DFT results

BaTaSbO6 (P-31c), at 600 K
functional: DFT (r2SCAN)
cutoff frequency for 50% of the phonon heat transport in 100 nm grains: 58 cm^-1
cutoff frequency for 90% of the phonon heat transport in 100 nm grains: 233 cm^-1

P-6m2 MoC(10-10) on Fm-3m CrN(100)
functional: r2SCAN+rVV10
remark: this method failed a lab check: work of separation
work of separation: 3.26 J/m²

Y3IrCu3 (C2/m)
functional: DFT (r2SCAN)
real permittivity ε′ at 633 nm: -3.9
ε_2 at 633 nm: 18

Mo5ReSi2 (P4mm)
functional: DFT (PBEsol)
total magnetic moment per atom: 0.00 Bohr magnetons per atom